First-principles data

At the SevenNet-l3i5+D3(BJ) (machine-learned potential) level, a sheet of BaPbI (R-3m) (1 layer) shows a cleavage energy of 0.17 J/m².

At the rVV10 level, a sheet of SnZnSSe (P3m1) (2 layers) shows a cleavage energy of 0.37 J/m².